DFT results

crystal  symmetry  method  result
nickel disilicide (NiSi2)  No. 225  LDA  unit-cell volume (12 atoms) 154.6 Å³
GaY5S5  No. 12  r2SCAN  unit-cell volume 532.4 Å³; number of atoms in the cell 22; volume per atom 24.20 Å³
BiZn3Sr3As2H3  No. 146  PET-OMat-S (machine-learned potential)  unit-cell volume (hexagonal axes, 36 atoms) 732.2 Å³
GeSi7  R3m  LDA  unit-cell volume (hexagonal axes) 486.6 Å³; number of formula units Z 3; volume per atom 20.27 Å³